Crystal; Symmetry; System; Method; Remark; Result; experimental value
CoSi3 in contact with ZrO2; -; -; r2SCAN with HSE06 band edges; "a learned potential made the glass; doubtful"; barrier height ΦBp 3.978 eV; -
BFe5Si2; I4/mcm, tetragonal; -; r²SCAN; -; "Fermi-level DOS projected onto Fe 3d orbitals (per eV per Fe atom) 0.98; Fermi-level DOS projected onto Si 3p orbitals (per eV per Si atom) 0.13; Fermi-level DOS projected onto B 2p orbitals (per eV per B atom) 0.11"; -
Cu2HgTe2; Pmmn, orthorhombic; -; PBEsol; -; enthalpy of formation 0.1 eV/atom; -
Au2CaSc; P4/mmm, tetragonal; -; r²SCAN; -; "Re(ε) at 633 nm -2.7; imaginary part of the dielectric function at 633 nm 7.9"; -
K3Ge(OH)S3·H2O; P-1, triclinic; -; HSE06; -; "calculated Eg (direct) 4.50 eV; calculated band-gap energy (incl. SOC) 4.39 eV"; band gap 3.7 eV (triclinic)
Co3Pt2; P-3m1, trigonal; -; EAM (force field); -; lowest optical phonon frequency at Γ (imaginary shown as negative) 31.12 cm^-1; -
hexagonal SrIn2P2(0001) covered by orthorhombic Cr3C2(001); -; -; r2SCAN+rVV10; this method failed a lab check: work of separation; interfacial work of separation 2.35 J m-2; -
As6Ca4Cu8GeSi; I-42m, tetragonal; -; HSE03; -; average volume per atom 18 Å^3/atom; -
FeIr8; I4/mmm, tetragonal; -; r²SCAN; -; "C_abs/V of a small sphere in water (400–700 nm) 7.2 μm²/μm³; C_abs/V of a small sphere in water (700–1350 nm) 1.9 μm²/μm³"; -
Zr2VPd9; P4/mmm; -; r²SCAN; -; "electric field gradient (EFG) Vzz at vanadium nuclei 0.54 ×10²¹ V/m²; η of the EFG at V 0.00; unsigned quadrupole coupling constant (QCC) of V 0.681 MHz; highest nuclear quadrupole resonance frequency of vanadium 0.146 MHz"; -
AgAlSiTe4; I-4, tetragonal; +2.4% uniaxial strain along [001]; LDA; -; conduction-band effective mass 0.50 mₑ; -
Ba3Cl2In2O5; I4/mmm, tetragonal; -; G0W0@r2SCAN; -; calculated smallest vertical QP gap minus fundamental QP gap (G₀W₀ without e–h interaction) 0.86 eV; -
Al9La3Pd2; Immm, orthorhombic; -; r2SCAN, with independent particles; -; "optical constant k of the film at 193 nm 2.24; refractive index n of the film at 193 nm 1.02; thickness giving an optical density (OD) of 3 at a wavelength of 193 nm 50 nm"; -
NaLiMgTe2; I-4m2; -; SCAN+rVV10; -; harmonic mean of the directional hole effective masses 0.572 mₑ; -
Ge3Si2C; P3m1; neutral Ge vacancy (next to 3 Ge and 1 Si), 24-atom cell, from the pure elements; PBEsol; -; E_f 1.0 eV; -
Co6LaSn6; P6/mmm, hexagonal; -; r²SCAN; -; "elastic constant C11 181 GPa; elastic constant C12 76.3 GPa; elastic constant C13 48.7 GPa; elastic constant C33 271 GPa; elastic constant C44 56.7 GPa"; -
CuRh2Sb; Fm-3m, cubic; -; r²SCAN; -; rhodium site moment 0.11 μB; -
tetragonal SrTiN2(001) covered by tetragonal Ni3P(100); -; -; r2SCAN+rVV10; -; "shortest distance across the interface 1.81 Å; interface dipole barrier 2.79 eV"; -
Pd9Sc2Te; P4/mmm, tetragonal; -; r²SCAN; -; "NN Sc–Pd separation 2.79 Å; shortest Pd–Pd distance 2.80 Å; NN Pd–Te separation 2.82 Å"; -
BrCaCrO2; C2/m, monoclinic; -; r2SCAN+U; -; "NN Cr–O separation 1.89 Å; NN Ca–O separation 2.26 Å; NN Ca–Br separation 2.95 Å"; -
BaO7Si2Zr; P2_1/c, monoclinic; -; r²SCAN; -; conduction-band effective mass 7.30 mₑ; -
w-aluminum nitride; -; Be-Hf pair (Be_Al–Hf_Al); HSE06; shallow levels aren't counted; "highest stable charge state 1 e; lower limit of the stable charge-state range -1 e"; -
MnS2Se2TiV; Cm, monoclinic; -; r²SCAN; -; net magnetic moment μ 0.0 μB per atom; -
CdCoS2; P-4m2, tetragonal; -; PBEsol+DMFT; not the ground state; "maximum PM-phase persistent d-shell moment 2.876 μB; largest equal-time local magnetic moment of any d shell 2.902 μB"; -